Within r2SCAN+D3, RhTeI in C2/m is found to have a density of 7.10 g/cm³ and an energy above competing phases of -8 meV/atom.